DFT results

NbOF2 (P4/mmm)
functional: PBE
cell volume V (Z = 1): 66.07 Å³
volume per atom: 16.52 Å³

Cu2ZnSnSe4 (Fmm2, orthorhombic)
functional: PBE
cell volume V (32 atoms): 767.5 Å³

Pb2Sn2SeSTe2 (Pm)
functional: LDA
cell volume V: 225.0 Å³
number of atoms in the cell: 8

Zr4N4BrClI2 (C2, monoclinic)
functional: HSE06+D3
cell volume V: 563.0 Å³
number of formula units Z: 2
volume per atom: 23.46 Å³

CsCl-type TlBr
functional: PBEsol
cell volume V (Z = 1): 59.69 Å³

Au2ZnSnSeTe3 (Cm, monoclinic)
functional: HISS
cell volume V (Z = 2): 475.6 Å³

ZnCdSnO3 (P4mm)
functional: r2SCAN+rVV10
cell volume V: 185.5 Å³
number of formula units Z: 2

NaK2P (Fm-3m, cubic)
functional: r2SCAN+D3(BJ)
cell volume V: 451.7 Å³
number of atoms in the cell: 16

Lu2ScBiO6 (R3, rhombohedral)
functional: MACE-MPA-0+D3(BJ) (machine-learned potential)
cell volume V (hexagonal axes): 412.4 Å³
number of formula units Z: 3
volume per atom: 13.75 Å³

ordered Ga0.25Al0.75As0.5P0.5 (P3m1, trigonal)
functional: PET-MAD-S 1.6 (machine-learned potential)
cell volume V: 173.5 Å³
number of atoms in the cell: 8
volume per atom: 21.68 Å³

Nb2Pt (P4/nmm, tetragonal)
functional: r2SCAN
cell volume V (6 atoms): 103.4 Å³

TiNb7 (P4/mmm, tetragonal)
functional: SevenNet-l3i5 (machine-learned potential)
cell volume V: 145.1 Å³
number of atoms in the cell: 8